{"formula": "WCoP", "sg": "Pnma", "xc": "PET-OMat-S (machine-learned potential)", "volume of the conventional unit cell (12 atoms) [Å³]": 146.7}
{"formula": "B2Se3", "sg": "Pnma", "xc": "r2SCAN+rVV10", "unit cell volume [Å³]": 488.0, "number of formula units Z": 4}
{"formula": "PtCa3", "sg": "Pnma", "xc": "r²SCAN", "cell volume [Å³]": 485.8, "number of formula units Z": 4, "volume per atom [Å³]": 30.36}
{"formula": "Ge2SSe", "sg": "P21/c", "xc": "rev-vdW-DF2", "unit cell volume [Å³]": 354.5, "number of formula units Z": 4}
{"formula": "AlWTaTi", "sg": "F-43m", "xc": "r²SCAN", "conventional cell volume (Z = 4) [Å³]": 261.7}
{"formula": "AcY2Li3S6", "sg": "C2/m", "xc": "r²SCAN", "unit cell volume [Å³]": 532.6, "number of atoms in the cell": 24, "volume per atom [Å³]": 22.19}
{"formula": "CsCl-type AgGd", "xc": "r²SCAN", "unit-cell volume (2 atoms) [Å³]": 48.61}
{"formula": "TiCaO3", "sg": "P4mm", "xc": "r2SCAN+rVV10", "remark": "doubtful: it relaxed to a cell whose proportions differ from the given one's by over 8%", "conventional cell volume (Z = 1) [Å³]": 57.83}
{"formula": "C11H10ClNO3", "sg": "P21", "xc": "r2SCAN+rVV10", "unit cell volume [Å³]": 505.4, "number of atoms in the cell": 52, "volume per atom [Å³]": 9.720}
{"formula": "RuBa2Ge3", "sg": "P-62m", "xc": "r²SCAN", "unit-cell volume [Å³]": 516.4, "number of formula units Z": 3}
{"formula": "AgKSe2", "sg": "Imma", "xc": "r2SCAN+rVV10", "unit cell volume (16 atoms) [Å³]": 407.0}
{"formula": "GaAu8Ag4", "sg": "Pmm2", "xc": "r²SCAN", "volume of the conventional unit cell (Z = 1) [Å³]": 239.5}
{"formula": "hcp Ir", "sg": "P63/mmc", "xc": "GFN1-xTB (tight binding)", "unit cell volume [Å³]": 30.85, "number of atoms in the cell": 2}
{"formula": "SnPbF4", "sg": "R-3m", "xc": "SevenNet-l3i5 (machine-learned potential)", "unit-cell volume (hexagonal axes, 18 atoms) [Å³]": 311.1, "volume per atom [Å³]": 17.28}
{"formula": "ZrGeSiO6", "sg": "P2", "xc": "rigid-ion Morse (force field)", "volume of the unit cell [Å³]": 170.7, "number of atoms in the cell": 9}
{"formula": "KLi2BO3", "sg": "Amm2", "xc": "PBEsol", "volume of the unit cell [Å³]": 204.7, "number of atoms in the cell": 14}